Mn4Nb2O9 (P-3c1) by DFT-HSE06 → unit cell volume (Z = 2) 349.2 Å³
tetragonal Si₂Ge (P4₃2₁2, tetragonal) by DFT-r2SCAN → unit cell volume 228.9 Å³, number of atoms in the cell 12
orthorhombic Ce₄Cu₃PtIn₂ (Amm2, orthorhombic) by DFT-r2SCAN → unit cell volume (Z = 2) 446.0 Å³
orthorhombic Ga₃AlNAs₃ (Pmm2, orthorhombic) by DFT-HSE06 → unit cell volume 155.9 Å³, number of formula units Z 1
tetragonal Hg₅SSe₄ (I4/mmm, tetragonal) by SevenNet-l3i5 (machine-learned potential) → unit cell volume 481.2 Å³, number of formula units Z 2
tetragonal Sc₃IrRhPb (I4/mmm, tetragonal) by DFT-PBEsol → unit cell volume 452.8 Å³, number of atoms in the cell 24
tetragonal Ag₂ZnSiTe₄ (I-4, tetragonal) by r2SCAN+rVV10 → unit cell volume 469.5 Å³, number of formula units Z 2, volume per atom 29.34 Å³
orthorhombic NiAgSn₈ (C222, orthorhombic) by DFT-PBEsol → unit cell volume 471.5 Å³, number of atoms in the cell 20
monoclinic In₂Ga₂AsP₃ (Pm, monoclinic) by DFT-r2SCAN → unit cell volume (8 atoms) 188.1 Å³
ZnSi2S5 (C222) by DFT-r2SCAN → unit cell volume (32 atoms) 708.2 Å³
cubic Ru₂AgGe (Fm-3m, cubic) by DFT-r2SCAN → unit cell volume (16 atoms) 231.2 Å³
hexagonal Cu₂Br₃I (P-6m2, hexagonal) by DFT (LDA) → unit cell volume 151.3 Å³, number of atoms in the cell 6
CsCu6O8 (Pmmm) by DFT-r2SCAN → unit cell volume (Z = 1) 220.5 Å³
trigonal neptunium trihydride (P-3m1, trigonal) by MACE-MPA-0 (machine-learned potential) (remark: doubtful) → unit cell volume 79.16 Å³, number of formula units Z 2
trigonal NaLaAu₂Si₂ (P-3m1, trigonal) by DFT-PBE → unit cell volume (6 atoms) 134.3 Å³
triclinic LaBrClI (P-1, triclinic) by DFT-r2SCAN → unit cell volume 517.2 Å³, number of formula units Z 4
trigonal dititanium carbide (P-31m, trigonal) by PET-OMat-S (machine-learned potential) → unit cell volume (9 atoms) 117.6 Å³
LiAgCl2 (R-3m) by DFT-PBEsol → unit cell volume (hexagonal axes) 254.7 Å³, number of formula units Z 3
monoclinic InAlGa₃PAs₄ (Cm, monoclinic) by DFT-HSE06 → unit cell volume 468.6 Å³, number of formula units Z 2
trigonal WSn₂ReS₈ (P3m1, trigonal) by DFT (LDA) → unit cell volume (12 atoms) 226.6 Å³
trigonal NbReS₂Se₂ (P3m1, trigonal) by PBE+D3(BJ) → unit cell volume (Z = 1) 113.8 Å³, volume per atom 18.96 Å³
orthorhombic ZnAlAsS (Pmn2₁, orthorhombic) by DFT-r2SCAN → unit cell volume (8 atoms) 169.5 Å³
orthorhombic Sn₅STe₄ (Imm2, orthorhombic) by DFT-r2SCAN → unit cell volume 633.7 Å³, number of formula units Z 2
rock-salt lead telluride by DFT (LDA) → unit cell volume (Z = 4) 256.5 Å³
monoclinic Ca₂Sn₃O₈ (C2/m, monoclinic) by DFT-r2SCAN → unit cell volume (26 atoms) 360.4 Å³
MoSb2S (C2/m) by DFT-r2SCAN → unit cell volume 1561 Å³, number of atoms in the cell 64
monoclinic Sn₅Si₁₁ (Pm, monoclinic) by DFT-PBE → unit cell volume (16 atoms) 395.1 Å³
trigonal Na₃TbCl₆ (P-3c1, trigonal) by r2SCAN+rVV10 → unit cell volume (60 atoms) 1519 Å³
Rh2HfSi (Cmcm) by DFT-r2SCAN → unit cell volume (16 atoms) 241.4 Å³
orthorhombic Sn₄SiGe₃ (Pmm2, orthorhombic) by SOGGA → unit cell volume (8 atoms) 221.5 Å³
Fe3Co2Ga3 (R3m) by DFT-r2SCAN → unit cell volume (hexagonal axes, Z = 3) 290.6 Å³, volume per atom 12.11 Å³
orthorhombic Gd₂WO₆ (P2₁2₁2₁, orthorhombic) by DFT-r2SCAN → unit cell volume 484.2 Å³, number of formula units Z 4, volume per atom 13.45 Å³